Calculations on TbTmAg2O4 (space group P-3m1) with r2SCAN shifted to the HSE06 gap yield a refractive index at 589 nm (across c) of 2.17 and a refractive index at 589 nm (along c) of 2.08.